| Compound | Symmetry | Method | Result |
|---|---|---|---|
| B-phase O2V | - | r2SCAN+U | volume of the unit cell (24 atoms) 273.1 Å³; volume per atom 11.38 Å³ |
| CrHg3O8Pb2 | P2_1/c | r2SCAN+rVV10 | cell volume V (56 atoms) 906.6 Å³; volume per atom 16.19 Å³ |
| DyNi2B2 | I4/mmm | r2SCAN meta-GGA | volume of the conventional unit cell (10 atoms) 116.0 Å³ |
| AgBr2 | C2/m | r2SCAN+D4 | unit cell volume (6 atoms) 166.4 Å³ |
| Al6C10Hf3V3 | P-3m1 | DFT (PBEsol) | cell volume V (Z = 1) 239.4 Å³ |
| MgCd2ZnTe4 | P-42m | r2SCAN meta-GGA | unit cell volume 264.8 Å³; number of formula units Z 1 |
| NW2 | P4_2/mnm | SevenNet-l3i5 (machine-learned potential) | cell volume V 75.29 Å³; number of atoms in the cell 6 |
| MnSnNSb | P3m1 | MACE-MPA-0 (machine-learned potential) | conventional cell volume 84.48 Å³; number of formula units Z 1 |
| K2SiCl6 | Fm-3m | MS2 | unit cell volume (Z = 4) 910.8 Å³ |
| F2KTl | P4/nmm | rev-vdW-DF2 | volume of the unit cell 164.5 Å³; number of formula units Z 2 |
| B3 MgO | - | DFT (PBE) | unit cell volume 101.0 Å³; number of atoms in the cell 8 |
| C28H46Li2N4 | P-1 | r2SCAN+rVV10 | unit-cell volume (80 atoms) 668.8 Å³ |
| ZrTaMo2S8 | Pmm2 | rev-vdW-DF2 | unit cell volume 230.0 Å³; number of atoms in the cell 12 |
| Se4Tl3V | I-43m | rVV10 | conventional cell volume 481.2 Å³; number of atoms in the cell 16 |
| Ge5P8Si | Pm | DFT (PBE) | unit cell volume 325.8 Å³; number of atoms in the cell 14 |
| danburite (B2CaO8Si2) | - | r2SCAN meta-GGA | conventional cell volume 545.5 Å³; number of atoms in the cell 52 |
| F5HfRb | Cmce | r2SCAN meta-GGA | volume of the unit cell (56 atoms) 832.2 Å³ |
| Ba2Cu3Zn | Fmmm | r2SCAN meta-GGA | volume of the unit cell 1224 Å³; number of atoms in the cell 48; volume per atom 25.49 Å³ |
| GeHf7O32Zr8 | I-42m | HSE06 hybrid DFT | unit cell volume 1053 Å³; number of atoms in the cell 96; volume per atom 10.97 Å³ |
| Co2Ir2Rh | Cmcm | PET-OMat-S (machine-learned potential) | conventional cell volume 258.6 Å³; number of formula units Z 4 |
| NaTl2VCl6 | C2/m | r2SCAN+U | unit cell volume (20 atoms) 573.2 Å³ |
| CsCuLa2Se6 | C2/m | r2SCAN+rVV10 | volume of the unit cell 1178 Å³; number of formula units Z 4 |
| F4HLi5 | R-3m | PET-MAD-S 1.6 (machine-learned potential) | unit cell volume (hexagonal axes, Z = 3) 239.7 Å³; volume per atom 7.992 Å³ |
| As4BeSi2Zn | I-4 | r2SCAN meta-GGA | unit cell volume (Z = 2) 322.9 Å³ |
| AlCdGaSSe3 | P1 | TM | conventional cell volume (Z = 1) 171.5 Å³; volume per atom 24.50 Å³ |
| Fe7Ni | P4/mmm | vdW-DF2 | unit cell volume (Z = 1) 98.78 Å³ |
| As3LiNa2S6 | P2/m | DFT (PBEsol) | cell volume (12 atoms) 216.0 Å³ |
| AlCsSn2Te6 | P1 | HSEsol | unit cell volume (10 atoms) 376.6 Å³ |
| Ag3BrCl2 | Immm | PET-MAD-S 1.6+D3(BJ) (machine-learned potential) | cell volume V 261.3 Å³; number of formula units Z 2; volume per atom 21.77 Å³ |
| B6Ni21Ta2 | Fm-3m | DFT (PBE) | cell volume (116 atoms) 1160 Å³; volume per atom 10.00 Å³ |
| olivine-type LiMgO4P | - | PET-OMat-S (machine-learned potential) | unit cell volume (28 atoms) 289.0 Å³ |
| Lu2MgOY | P4/mmm | MACE-MPA-0 (machine-learned potential) | conventional cell volume (Z = 1) 109.4 Å³; volume per atom 21.87 Å³ |